DFT results

When Cs3LiPu2Br9 [#164] is calculated with r2SCAN+U, the convex hull distance ΔE_hull is 0.0 meV per atom, the DOS(EF) is 0.44 per eV per atom, the γ_band is 15.5 mJ/(mol K²), the crystal density is 4.76 g/cm3 and the electronic density of states N(EF) with SO coupling is 0.45 per eV per atom.

We ran r²SCAN on Sc5Fe2In4 [#55] and found that its convex hull distance ΔE_hull is 87 meV per atom, its cohesion energy is 3.91 eV/atom, its DOS(EF) is 0.71 per eV per atom, its γ_band is 18.4 mJ/(mol K²) and its crystal density is 5.93 g/cm3.

When MoCrCo2 [P4/mmm] is calculated with r²SCAN, the convex hull distance ΔE_hull is 195 meV per atom, the cohesion energy is 4.45 eV/atom, the DOS(EF) is 0.64 per eV per atom, the γ_band is 6.04 mJ/(mol K²) and the crystal density is 9.00 g/cm3.

When CaScSn2 [#38] is calculated with r²SCAN, the convex hull distance ΔE_hull is 108 meV per atom, the cohesion energy is 3.77 eV/atom, the DOS(EF) is 0.68 per eV per atom, the γ_band is 6.44 mJ/(mol K²), the crystal density is 5.02 g/cm3 and the ΔHf (incl. SOC) is -0.616 eV/atom.

When Zr2RhSi [#38] is calculated with r²SCAN, the convex hull distance ΔE_hull is 82 meV per atom, the cohesion energy is 6.26 eV/atom, the DOS(EF) is 0.83 per eV per atom, the γ_band is 7.88 mJ/(mol K²) and the crystal density is 7.10 g/cm3.

We ran r²SCAN on Ca2NiCuP2 [#187] and found that its convex hull distance ΔE_hull is 7 meV per atom, its cohesion energy is 4.26 eV/atom, its DOS(EF) is 0.28 per eV per atom, its γ_band is 3.90 mJ/(mol K²) and its crystal density is 4.05 g/cm3.

When Ba2Sr2Ga3 [C2/m] is calculated with r²SCAN, the convex hull distance ΔE_hull is 90 meV per atom, the cohesion energy is 2.66 eV/atom, the DOS(EF) is 0.59 per eV per atom, the γ_band is 9.80 mJ/(mol K²) and the crystal density is 4.32 g/cm3.

When Ca3IrC4 [#12] is calculated with r²SCAN, the convex hull distance ΔE_hull is 32 meV per atom, the cohesion energy is 5.77 eV/atom, the DOS(EF) is 0.24 per eV per atom, the γ_band is 4.56 mJ/(mol K²), the crystal density is 4.64 g/cm3 and the ΔHf (incl. SOC) is -0.281 eV/atom.

In experiments on Ni3Al (L1_2, Pm-3m), the cohesive energy is 4.62 eV per atom. In experiments on Ni3Al (Pm-3m), the density is 7.5 g/cm³. In experiments on Ni3Al (Cu3Au type, Pm-3m), the Sommerfeld coefficient is 10.74 ×10⁻⁴ k_B/K per atom (zero field, fit with T^2 ln T spin-fluctuation term, heat capacity). When D019 Ni3Al is calculated with r²SCAN, the convex hull distance ΔE_hull is 19 meV per atom, the cohesion energy is 4.79 eV/atom, the DOS(EF) is 0.69 per eV per atom, the γ_band is 6.52 mJ/(mol K²) and the crystal density is 7.66 g/cm3.

When Pd2Pt4Au [#12] is calculated with r²SCAN, the convex hull distance ΔE_hull is 40 meV per atom, the cohesion energy is 4.92 eV/atom, the DOS(EF) is 1.53 per eV per atom, the γ_band is 25.27 mJ/(mol K²), the crystal density is 18.27 g/cm3 and the ΔHf (incl. SOC) is -0.021 eV/atom.

When Ta3SiN [Cmcm] is calculated with r²SCAN, the convex hull distance ΔE_hull is 84 meV per atom, the cohesion energy is 7.51 eV/atom, the DOS(EF) is 0.33 per eV per atom, the γ_band is 3.90 mJ/(mol K²), the crystal density is 14 g/cm3 and the ΔHf (incl. SOC) is -0.842 eV/atom.

We ran r²SCAN on LaAl3Ge2 [#194] and found that its convex hull distance ΔE_hull is 112 meV per atom, its cohesion energy is 4.09 eV/atom, its DOS(EF) is 0.38 per eV per atom, its γ_band is 5.34 mJ/(mol K²) and its crystal density is 5.04 g/cm3.